Simulation summary

Calculations on tin germanide (SnGe) (F-43m, No. 216) with DFT (r2SCAN) yield a conventional cell volume of 230.2 Å³ and a number of formula units Z of 4.
Calculations on ferroelectric orthorhombic ZrO2 with DFT-PBEsol yield a conventional cell volume of 134.6 Å³, a number of atoms in the cell of 12 and a volume per atom of 11.22 Å³.
With r²SCAN+rVV10, we obtain for HfGeF8 (C2/c, No. 15) a conventional cell volume (Z = 4) of 477.2 Å³.
With vdW-DF3-opt1, we obtain for MgPb2SnSe4 (P2/m) a conventional cell volume (8 atoms) of 209.8 Å³.
With BEEF-vdW, we obtain for MoSi2-type PdZr2 a conventional cell volume of 122.4 Å³ and a number of formula units Z of 2.
With DFT (r2SCAN), we obtain for titanium niobium oxide (Ti4Nb2O7) (I4/mmm, No. 139) a conventional cell volume of 284.2 Å³ and a number of atoms in the cell of 26.
With DFT-PBEsol, we obtain for Mg3SSeTe (Imm2, No. 44) a conventional cell volume (Z = 2) of 324.2 Å³ and a volume per atom of 27.01 Å³.
With DFT-PBEsol, we obtain for InGaNAs (Cm) a conventional cell volume of 298.7 Å³, a number of formula units Z of 4 and a volume per atom of 18.67 Å³.
Calculations on cadmium mercury zinc oxide (CdHg2Zn2O5) (R3m, No. 160) with SevenNet-0 (machine-learned potential) yield a conventional cell volume (hexagonal axes) of 465.4 Å³ and a number of formula units Z of 3.
With optB88-vdW, we obtain for lithium gold indium chloride (Li2AuInCl6) (R3, No. 146) a conventional cell volume (hexagonal axes, Z = 3) of 660.5 Å³.
With SOGGA11, we obtain for hafnium niobium titanium carbide (HfNbTi2C4) (Pmm2, No. 25) a conventional cell volume (8 atoms) of 89.85 Å³.
With r²SCAN+D4, we obtain for Pd2Ga (Pnma) a conventional cell volume (12 atoms) of 173.4 Å³.
Calculations on HP1-SiS2 with r²SCAN+D3(BJ) yield a conventional cell volume of 272.4 Å³ and a number of atoms in the cell of 12.
Calculations on sodium strontium neptunium telluride (NaSr2NpTe4) (P2/m, No. 10) with r²SCAN+rVV10 yield a conventional cell volume (Z = 1) of 277.4 Å³.
With DFT (r2SCAN), we obtain for palladium germanide (Pd3Ge) (I4/mcm, No. 140) a conventional cell volume of 238.2 Å³ and a number of atoms in the cell of 16.
Calculations on intermetallic IrCo2Pt (R-3m, No. 166) with SevenNet-0 (machine-learned potential) yield a conventional cell volume (hexagonal axes, 12 atoms) of 159.4 Å³.
With PET-OMat-S (machine-learned potential), we obtain for tantalum vanadium nitride (TaV2N3) (R32, No. 155) a conventional cell volume (hexagonal axes, 18 atoms) of 170.0 Å³.
Calculations on lithium titanium chloride (Li2TiCl6) (P-31m, No. 162) with rev-vdW-DF2 yield a conventional cell volume (Z = 1) of 188.9 Å³.
With r²SCAN+rVV10, we obtain for Na3SbO (Pnnm, No. 58) a conventional cell volume (60 atoms) of 1408 Å³.
With hybrid DFT (HSE06), we obtain for CsBrF6 (R-3m, No. 166) a conventional cell volume (hexagonal axes, 24 atoms) of 466.9 Å³ and a volume per atom of 19.46 Å³.
Calculations on cadmium beryllium telluride (CdBe4Te5) (Imm2, No. 44) with r²SCAN+rVV10 yield a conventional cell volume (Z = 2) of 489.6 Å³.
Calculations on strontium aluminum oxide (Sr3AlO) (Pm-3m, No. 221) with TM yield a conventional cell volume (5 atoms) of 136.4 Å³.
Calculations on silver manganese selenide (AgMnSe2) (I-42d, No. 122) with MACE-MPA-0 (machine-learned potential) (remark: not the ground state) yield a conventional cell volume of 412.3 Å³, a number of atoms in the cell of 16 and a volume per atom of 25.77 Å³.
Calculations on Hf3CSe3 (P2_1/m, No. 11) with DFT (r2SCAN) yield a conventional cell volume of 271.9 Å³ and a number of atoms in the cell of 14.